Computed values

r2SCAN run on monoclinic Hf2Se3 (C2/m) finished: density of states at the Fermi energy = 0.43 per eV per atom
r2SCAN+rVV10 run on hexagonal Mo3InTe3 (P63/m) finished: density of states at the Fermi energy = 0.062 per eV per atom
r2SCAN run on ScNiZn2 (F-43m) finished: density of states at the Fermi energy = 0.58 per eV per atom
r2SCAN+U run on orthorhombic CrO5S (Pnma) finished: density of states at the Fermi energy = 0.074 per eV per atom
r2SCAN run on Y4V2Zn3C3 (C2/c) finished: density of states at the Fermi energy = 0.41 per eV per atom
r2SCAN run on trigonal IrRuCaP2 (P3221) finished: density of states at the Fermi energy = 0.32 per eV per atom
r2SCAN run on tetragonal FeMnCr6 (P4/mmm) finished: density of states at the Fermi energy = 0.36 per eV per atom
r2SCAN run on monoclinic Zn2CuZr2 (C2/m) finished: density of states at the Fermi energy = 0.73 per eV per atom